Calculated properties

| Compound | Space group | Method | Result |
|---|---|---|---|
| monoclinic Ba₃Ca₂Au₄ | #12 | r2SCAN meta-GGA | imaginary part of the interband dielectric function at 3 eV 3.4; imaginary part of the interband dielectric function at 5 eV 5.6 |
| PdPt3Cu2 | P-3m1 | r2SCAN meta-GGA | imaginary part of the interband dielectric function at 0.5 eV 109; imaginary part of the interband dielectric function at 0.75 eV 67; imaginary part of the interband dielectric function at 1 eV 38; imaginary part of the interband dielectric function at 1.25 eV 29; imaginary part of the interband dielectric function at 1.5 eV 24; imaginary part of the interband dielectric function at 2 eV 18 |
| monoclinic Cu₂HgGeTe₃S | #8 | r2SCAN+rVV10 | imaginary part of the interband dielectric function at 0.5 eV 4.1; imaginary part of the interband dielectric function at 0.75 eV 4.5; imaginary part of the interband dielectric function at 1 eV 5.9; imaginary part of the interband dielectric function at 1.25 eV 9.4; imaginary part of the interband dielectric function at 1.5 eV 11; imaginary part of the interband dielectric function at 2 eV 7.8 |
| La3Ag4Zn2 | C2/m | r2SCAN meta-GGA | imaginary part of the interband dielectric function at 3 eV 5.6; imaginary part of the interband dielectric function at 5 eV 5.2 |
| Y3RhPt2Ga2Sn | Amm2 | r2SCAN meta-GGA | imaginary part of the interband dielectric function at 3 eV 15; imaginary part of the interband dielectric function at 5 eV 8.6 |
| orthorhombic CeOs₂B₂ | #70 | r2SCAN meta-GGA | imaginary part of the interband dielectric function at 0.5 eV 24; imaginary part of the interband dielectric function at 0.75 eV 26; imaginary part of the interband dielectric function at 1 eV 27; imaginary part of the interband dielectric function at 1.25 eV 26; imaginary part of the interband dielectric function at 1.5 eV 26; imaginary part of the interband dielectric function at 2 eV 21 |
| hexagonal SrCa₅Mg₃ | #193 | r2SCAN meta-GGA | imaginary part of the interband dielectric function at 0.5 eV 101; imaginary part of the interband dielectric function at 0.75 eV 37; imaginary part of the interband dielectric function at 1 eV 17; imaginary part of the interband dielectric function at 1.25 eV 11; imaginary part of the interband dielectric function at 1.5 eV 7.2; imaginary part of the interband dielectric function at 2 eV 3.6 |
| tetragonal LaAu₅Zn | #119 | r2SCAN meta-GGA | imaginary part of the interband dielectric function at 0.5 eV 98; imaginary part of the interband dielectric function at 0.75 eV 50; imaginary part of the interband dielectric function at 1 eV 38; imaginary part of the interband dielectric function at 1.25 eV 25; imaginary part of the interband dielectric function at 1.5 eV 22; imaginary part of the interband dielectric function at 2 eV 18 |
| Pt6Cu5Ga | Immm | r2SCAN meta-GGA | imaginary part of the interband dielectric function at 0.5 eV 46; imaginary part of the interband dielectric function at 0.75 eV 35; imaginary part of the interband dielectric function at 1 eV 28; imaginary part of the interband dielectric function at 1.25 eV 24; imaginary part of the interband dielectric function at 1.5 eV 19; imaginary part of the interband dielectric function at 2 eV 15 |
| tetragonal ScMg₅Ag₄ | #123 | r2SCAN meta-GGA | imaginary part of the interband dielectric function at 3 eV 6.3; imaginary part of the interband dielectric function at 5 eV 3.7 |
| orthorhombic TiNi₆Al₅ | #71 | r2SCAN meta-GGA | imaginary part of the interband dielectric function at 0.5 eV 88; imaginary part of the interband dielectric function at 0.75 eV 45; imaginary part of the interband dielectric function at 1 eV 23; imaginary part of the interband dielectric function at 1.25 eV 20; imaginary part of the interband dielectric function at 1.5 eV 17; imaginary part of the interband dielectric function at 2 eV 15 |
| orthorhombic HfNbMo₆ | #38 | r2SCAN meta-GGA | imaginary part of the interband dielectric function at 0.5 eV 73; imaginary part of the interband dielectric function at 0.75 eV 44; imaginary part of the interband dielectric function at 1 eV 41; imaginary part of the interband dielectric function at 1.25 eV 39; imaginary part of the interband dielectric function at 1.5 eV 32; imaginary part of the interband dielectric function at 2 eV 27 |
| orthorhombic TiMnFe | #74 | r2SCAN meta-GGA | imaginary part of the interband dielectric function at 3 eV 14; imaginary part of the interband dielectric function at 5 eV 8.5 |
| rhombohedral Mg₄Pd₅Sb₄ | #160 | r2SCAN meta-GGA | imaginary part of the interband dielectric function at 0.5 eV 62; imaginary part of the interband dielectric function at 0.75 eV 33; imaginary part of the interband dielectric function at 1 eV 16; imaginary part of the interband dielectric function at 1.25 eV 7.1; imaginary part of the interband dielectric function at 1.5 eV 4.0; imaginary part of the interband dielectric function at 2 eV 2.3 |
| tetragonal LaPtIn₅ | #123 | r2SCAN meta-GGA | imaginary part of the interband dielectric function at 3 eV 12; imaginary part of the interband dielectric function at 5 eV 7.0 |
| monoclinic Sc₂MgHfP₄ | #10 | r2SCAN meta-GGA | imaginary part of the interband dielectric function at 0.5 eV 19; imaginary part of the interband dielectric function at 0.75 eV 6.4; imaginary part of the interband dielectric function at 1 eV 2.9; imaginary part of the interband dielectric function at 1.25 eV 10; imaginary part of the interband dielectric function at 1.5 eV 15; imaginary part of the interband dielectric function at 2 eV 14 |